monoclinic Sc4Si3Ge (space group Cm) was studied in MACE-MPA-0 (machine-learned potential), where its conventional cell volume equals 293.2 Å³ and its number of formula units Z equals 2.

Within r²SCAN, hexagonal VZr2 (space group P6/mmm) is found to have a conventional cell volume of 59.41 Å³ and a number of atoms in the cell of 3.

orthorhombic KClO4 (space group Pnma) was studied in revPBE, where its conventional cell volume equals 443.5 Å³ and its number of formula units Z equals 4.

Within r²SCAN, tetragonal Co3Ir4Sb (space group P4/mmm) is found to have a conventional cell volume of 110.2 Å³ and a number of formula units Z of 1.

Within r²SCAN, tetragonal VCrPdAu (space group I-4m2) is found to have a conventional cell volume of 121.4 Å³ and a number of atoms in the cell of 8.

hexagonal KLuO2 (space group P63/mmc) was studied in OFR2, where its conventional cell volume (Z = 2) equals 119.6 Å³.

K3AuS2 (space group R-3c) was studied in LDA, where its conventional cell volume (hexagonal axes) equals 1049 Å³ and its number of formula units Z equals 6.

Within PET-OMAD-S (machine-learned potential), hexagonal Rb3Ag3Bi2 (space group P-6m2) is found to have a conventional cell volume of 272.0 Å³, a number of atoms in the cell of 8 and a volume per atom of 34.00 Å³.